Calculated properties

crystal  symmetry  method  result
IrMo3Te5  P-1  r2SCAN+rVV10  unit-cell volume 1474 Å³; number of atoms in the cell 54
tetragonal Fe$_{2}$Pd$_{3}$Ag  P4/mmm  HSEsol  unit-cell volume (6 atoms) 86.62 Å³
CsRb2MnO4  I-42m  r²SCAN  unit-cell volume 344.1 Å³; number of atoms in the cell 16; volume per atom 21.51 Å³
ScTiCu4In2  P4/mmm  PBEsol  unit-cell volume (Z = 1) 126.3 Å³; volume per atom 15.79 Å³
orthorhombic ZnSiAsP  I2$_{1}$2$_{1}$2$_{1}$  r2SCANh  unit-cell volume 321.3 Å³; number of formula units Z 4
triclinic CsB$_{2}$F$_{7}$  P1  r2SCAN0  unit-cell volume 167.6 Å³; number of atoms in the cell 10; volume per atom 16.76 Å³
cubic Pt$_{2}$Cu  Fd-3m  r²SCAN  unit-cell volume (Z = 8) 388.4 Å³
tetragonal Li$_{3}$TlSnSe$_{4}$  P-42m  r²SCAN  unit-cell volume 277.2 Å³; number of atoms in the cell 9